Calculated properties

When rock-salt SrTe is calculated with GGA-PBE, the volume of the unit cell (8 atoms) is 303.9 Å³ and the volume per atom is 37.99 Å³.